Hf2Co12B7 (hafnium cobalt boride) (space group P-6) / r2SCAN meta-GGA / E_hull 84 meV/atom / cohesive energy 5.67 eV atom⁻¹ / electronic DOS g(E_F) 0.44 per eV per atom / unrenormalised electronic heat capacity coefficient 21.6 mJ/(mol K²) / density ρ 9.64 g/cc / formation energy per atom including spin-orbit coupling -0.305 eV atom⁻¹
Ir3Ge2P2 (space group P21/c) / r2SCAN meta-GGA / E_hull 96 meV/atom / cohesive energy 5.58 eV atom⁻¹ / electronic DOS g(E_F) 0.35 per eV per atom / unrenormalised electronic heat capacity coefficient 5.74 mJ/(mol K²) / density ρ 11.21 g/cc / formation energy per atom including spin-orbit coupling -0.437 eV atom⁻¹
LaPdGaN (space group P4/nmm) / r2SCAN meta-GGA / E_hull 25 meV/atom / cohesive energy 4.98 eV atom⁻¹ / electronic DOS g(E_F) 0.31 per eV per atom / unrenormalised electronic heat capacity coefficient 2.88 mJ/(mol K²) / density ρ 7.77 g/cc
Ag2FeF6 (silver iron fluoride) (space group P42/mnm) / r²SCAN+U / E_hull 24 meV/atom / electronic DOS g(E_F) 0.42 per eV per atom / unrenormalised electronic heat capacity coefficient 8.82 mJ/(mol K²) / density ρ 5.03 g/cc
La2ZnFeO6 (lanthanum zinc iron oxide) (space group R-3) / r²SCAN+U / E_hull 24 meV/atom / electronic DOS g(E_F) 0.13 per eV per atom / unrenormalised electronic heat capacity coefficient 3.0 mJ/(mol K²) / density ρ 6.86 g/cc
MgAu5Al intermetallic (space group P4/mmm) / r2SCAN meta-GGA / E_hull 5 meV/atom / cohesive energy 3.57 eV atom⁻¹ / electronic DOS g(E_F) 0.29 per eV per atom / unrenormalised electronic heat capacity coefficient 4.83 mJ/(mol K²) / density ρ 13.81 g/cc / formation energy per atom including spin-orbit coupling -0.375 eV atom⁻¹
Ba2AuGa4Ge3 (barium gold gallium germanide) (space group P-4m2) / r2SCAN meta-GGA / E_hull 69 meV/atom / cohesive energy 3.52 eV atom⁻¹ / electronic DOS g(E_F) 0.35 per eV per atom / unrenormalised electronic heat capacity coefficient 8.4 mJ/(mol K²) / density ρ 7.02 g/cc / formation energy per atom including spin-orbit coupling -0.471 eV atom⁻¹
CoPt2Ge4 (cobalt platinum germanide) (space group C2/m) / r2SCAN meta-GGA / E_hull 51 meV/atom / cohesive energy 4.79 eV atom⁻¹ / electronic DOS g(E_F) 0.23 per eV per atom / unrenormalised electronic heat capacity coefficient 3.71 mJ/(mol K²) / density ρ 10.96 g/cc / formation energy per atom including spin-orbit coupling -0.258 eV atom⁻¹
TaNb4B6 (space group Cmmm) / r2SCAN meta-GGA / E_hull 14 meV/atom / cohesive energy 7.27 eV atom⁻¹ / electronic DOS g(E_F) 0.26 per eV per atom / unrenormalised electronic heat capacity coefficient 6.8 mJ/(mol K²) / density ρ 8.66 g/cc / formation energy per atom including spin-orbit coupling -0.834 eV atom⁻¹
Rh4Pt intermetallic (space group Immm) / r2SCAN meta-GGA / E_hull 7 meV/atom / cohesive energy 5.50 eV atom⁻¹ / electronic DOS g(E_F) 1.36 per eV per atom / unrenormalised electronic heat capacity coefficient 16.00 mJ/(mol K²) / density ρ 14.36 g/cc / formation energy per atom including spin-orbit coupling -0.016 eV atom⁻¹
CaMn4S8 (calcium manganese sulfide) (space group R-3m) / r2SCAN meta-GGA / E_hull 43 meV/atom / cohesive energy 4.02 eV atom⁻¹ / electronic DOS g(E_F) 0.35 per eV per atom / unrenormalised electronic heat capacity coefficient 10.8 mJ/(mol K²) / density ρ 3.09 g/cc
La2CoCuGe4 (lanthanum cobalt copper germanide) (space group Amm2) / r2SCAN meta-GGA / E_hull 0.0 meV/atom / cohesive energy 4.67 eV atom⁻¹ / electronic DOS g(E_F) 0.42 per eV per atom / unrenormalised electronic heat capacity coefficient 7.84 mJ/(mol K²) / density ρ 7.28 g/cc
Ba6Au2HI3 (space group C2/m) / r²SCAN+rVV10 / E_hull 44 meV/atom / cohesive energy 3.44 eV atom⁻¹ / electronic DOS g(E_F) 0.11 per eV per atom / unrenormalised electronic heat capacity coefficient 3.0 mJ/(mol K²) / density ρ 5.71 g/cc / formation energy per atom including spin-orbit coupling -1.128 eV atom⁻¹
MgZr2N (magnesium zirconium nitride) (space group R3m) / r2SCAN meta-GGA / E_hull 74 meV/atom / cohesive energy 5.43 eV atom⁻¹ / electronic DOS g(E_F) 0.56 per eV per atom / unrenormalised electronic heat capacity coefficient 5.32 mJ/(mol K²) / density ρ 5.05 g/cc
Sc3Co2Zn intermetallic (space group P4/mmm) / r2SCAN meta-GGA / E_hull 0.0 meV/atom / cohesive energy 4.19 eV atom⁻¹ / electronic DOS g(E_F) 0.46 per eV per atom / unrenormalised electronic heat capacity coefficient 6.48 mJ/(mol K²) / density ρ 5.30 g/cc
Nb3Fe8Ga intermetallic (space group R3m) / r2SCAN meta-GGA / E_hull 62 meV/atom / cohesive energy 5.00 eV atom⁻¹ / electronic DOS g(E_F) 0.79 per eV per atom / unrenormalised electronic heat capacity coefficient 22.2 mJ/(mol K²) / density ρ 8.26 g/cc
Mn3FeP2 (manganese iron phosphide) (space group Pmc21) / r2SCAN meta-GGA / E_hull 24 meV/atom / cohesive energy 4.04 eV atom⁻¹ / electronic DOS g(E_F) 0.40 per eV per atom / unrenormalised electronic heat capacity coefficient 5.58 mJ/(mol K²) / density ρ 6.45 g/cc
Zn2Ga5Al intermetallic (space group Immm) / r2SCAN meta-GGA / E_hull 117 meV/atom / cohesive energy 2.47 eV atom⁻¹ / electronic DOS g(E_F) 0.30 per eV per atom / unrenormalised electronic heat capacity coefficient 5.76 mJ/(mol K²) / density ρ 6.35 g/cc
TiPdZn (space group I4mm) / r2SCAN meta-GGA / E_hull 28 meV/atom / cohesive energy 3.91 eV atom⁻¹ / electronic DOS g(E_F) 0.46 per eV per atom / unrenormalised electronic heat capacity coefficient 3.21 mJ/(mol K²) / density ρ 8.15 g/cc
Nb2WSeS5 (space group Cm) / r²SCAN+rVV10 / E_hull 31 meV/atom / cohesive energy 5.51 eV atom⁻¹ / electronic DOS g(E_F) 0.57 per eV per atom / unrenormalised electronic heat capacity coefficient 12.06 mJ/(mol K²) / density ρ 5.77 g/cc / formation energy per atom including spin-orbit coupling -1.057 eV atom⁻¹
Mg2Pd3Al9 intermetallic (space group C2/c) / r2SCAN meta-GGA / E_hull 17 meV/atom / cohesive energy 3.88 eV atom⁻¹ / electronic DOS g(E_F) 0.21 per eV per atom / unrenormalised electronic heat capacity coefficient 7.0 mJ/(mol K²) / density ρ 4.43 g/cc
9R lithium (Li) (space group R-3m) / r2SCAN meta-GGA / E_hull 0.0 meV/atom / cohesive energy 1.58 eV atom⁻¹ / electronic DOS g(E_F) 0.46 per eV per atom / unrenormalised electronic heat capacity coefficient 1.09 mJ/(mol K²) / density ρ 0.55 g/cc; vs measured: Li (bc cubic, Im-3m): density 0.534 g/cm³ (293 K); Li (bcc, Im-3m): Sommerfeld coefficient 1.63 mJ/(mol K²); Li (phase not stated): cohesive energy 38.4 kcal/mol (atomization energy of the metal)
Sr3BiO6 (strontium bismuth oxide) (space group R-3) / r2SCAN meta-GGA / E_hull 111 meV/atom / cohesive energy 4.63 eV atom⁻¹ / electronic DOS g(E_F) 0.63 per eV per atom / unrenormalised electronic heat capacity coefficient 14.8 mJ/(mol K²) / density ρ 5.73 g/cc / formation energy per atom including spin-orbit coupling -2.113 eV atom⁻¹
La2CoGa2 intermetallic (space group C2/m) / r2SCAN meta-GGA / E_hull 87 meV/atom / cohesive energy 4.12 eV atom⁻¹ / electronic DOS g(E_F) 0.60 per eV per atom / unrenormalised electronic heat capacity coefficient 7.05 mJ/(mol K²) / density ρ 6.91 g/cc